First-principles data

Task: estimate the LDA result for Ni2 Sb1 Zn1 in Fm-3m.
Answer: conventional cell volume (16 atoms) 210.3 Å³ and volume per atom 13.15 Å³